compound, space group, case, method, remark, result
NaPbCrF6, P-31c, -, r2SCAN+U shifted to the HSE06 gap, -, static refractive index n(0) 1.57; electronic contribution to the dielectric constant 2.47; refractive index at a wavelength of 589 nm 1.59; double refraction at long wavelengths 0.000; birefringence at a wavelength of 589 nm 0.001; ν_d 48
Co1 Sc2 Zr1, Pnma, -, r²SCAN, -, V_zz at the Sc nucleus -2.66 ×10²¹ V/m²; electric field gradient asymmetry η at the scandium nucleus 0.90; magnitude of C_Q(Sc) 14.1 MHz; Sc NQR frequency ν_NQR (highest line) 2.77 MHz; V_zz at the Zr nucleus -4.29 ×10²¹ V/m²; electric field gradient asymmetry η at the zirconium nucleus 0.44
O9 Se2 V2, P21/c, "Nb replacing vanadium (Nb_V), crystallographic site 4e, x/a = 0.39, y/b = 0.13, z/c = 0.63", r2SCAN+rVV10 with HSE06 band edges, -, unpaired electron number in the q = +3 state 1; unpaired electron number in the q = +2 state 0.00; unpaired electron number in the q = +1 state 1; unpaired electron number in the q = 0 state 0.00
Co8 Mg1 Nb3, P3m1, -, r²SCAN, -, "normalized volume derivative of the magnetic moment, (V/M)(dM/dV) 1.12; bulk modulus under hydrostatic loading 180 GPa"
Au3 Bi2 Rb3, R-3m, -, HSE, -, calculated bandgap energy 1.36 eV
amorphous Sn38Zn32In30 oxide, -, -, r2SCAN with HSE06's shift, a learned potential made the glass, refractive index (633 nm) 2.082
C5A3 (Ca5Al6O14), -, -, r²SCAN, signs depend on the cell's orientation, clamped-ion electro-optic coefficient r51 0.05 pm/V; clamped-ion electro-optic coefficient r23 -0.04 pm/V; clamped-ion electro-optic coefficient r42 -0.04 pm/V; clamped-ion electro-optic coefficient r13 0.05 pm/V; clamped-ion electro-optic coefficient r33 0.02 pm/V
Ag1 Ca1 Tl1, P-6m2, -, r²SCAN, -, r2SCAN work of adhesion to Al(111) 1.30 J/m^2; W_ad/W_coh with Al(111) (r2SCAN) 0.69